- monoclinic BiSnSe in Cm, monoclinic: r2SCAN+rVV10 ΔEf -0.3 eV atom⁻¹
- CrNi2Ga2 in P2/m: r²SCAN ΔEf -0.3 eV atom⁻¹
- monoclinic SnGe3S2Se6 in Pm, monoclinic: DFT-LDA ΔEf -0.2 eV atom⁻¹
- orthorhombic Zr2I5Br in Amm2, orthorhombic: r2SCAN+D3(BJ)-ATM ΔEf -1.5 eV atom⁻¹
- rhombohedral NaAg2InCl6 in R3, rhombohedral: GGA-PBEsol ΔEf -1.0 eV atom⁻¹
- 7M weberite calcium pyrotantalate: RPBE ΔEf -2.9 eV atom⁻¹
- monoclinic Sn4CO in P2/m, monoclinic: r²SCAN ΔEf 0.2 eV atom⁻¹
- cubic AgIn5S8: r²SCAN ΔEf -0.7 eV atom⁻¹
- monoclinic CsAu2Cl2I in P21/m, monoclinic: HSE ΔEf -0.8 eV atom⁻¹
- rhombohedral Rb3VTeSe3 in R3m, rhombohedral: r2SCAN+rVV10 ΔEf -1.1 eV atom⁻¹
- HfZr2TaN4 in P2/m: r²SCAN ΔEf -1.7 eV atom⁻¹
- rhombohedral Sc2Rh4ZnAl in R-3m, rhombohedral: GGA-PBEsol ΔEf -0.9 eV atom⁻¹
- orthorhombic HfNiGe in Pnma, orthorhombic: GGA-PBEsol ΔEf -0.8 eV atom⁻¹
- triclinic Al17O21N3 in P1, triclinic: r²SCAN ΔEf -3.0 eV atom⁻¹
- La3Y2 in P-3m1: r²SCAN ΔEf 0.0 eV atom⁻¹
- Cd2Be4SOTe4 in C2: r²SCAN ΔEf -0.7 eV atom⁻¹
- rhombohedral CsCo2InCl8 in R-3, rhombohedral: r2SCAN+U+rVV10 ΔEf -1.3 eV atom⁻¹
- triclinic BaHfSe3 in P-1, triclinic: HSE ΔEf -1.8 eV atom⁻¹
- hexagonal BaPt3Ag2 in P6/mmm, hexagonal: GGA-PBEsol ΔEf -0.4 eV atom⁻¹
- orthorhombic Cs2ZnSn3Se8 in P212121, orthorhombic: PBE+D3 ΔEf -0.7 eV atom⁻¹
- CaCo4B in P6/mmm: r²SCAN ΔEf 0.0 eV atom⁻¹
- tetragonal Sr2CaY2Fe2Nb2As2N6S in I4/mmm, tetragonal: r²SCAN ΔEf -1.4 eV atom⁻¹
- monoclinic Al2TeS4 in C2/m, monoclinic: PET-OMat-S+D3(BJ) (machine-learned potential) ΔEf -0.8 eV atom⁻¹
- PbF2 in Fm-3m: optB86b-vdW ΔEf -2.5 eV atom⁻¹; vs lab value: formation enthalpy = -161.6 kcal/mol (β, 298 K)